| compound | symmetry | theory | conventional cell volume (Z = 2) [Å³] | volume per atom [Å³] |
|---|---|---|---|---|
| orthorhombic Ca₂In₅Bi | Pbam | DFT-r2SCAN | 428.5 | 26.78 |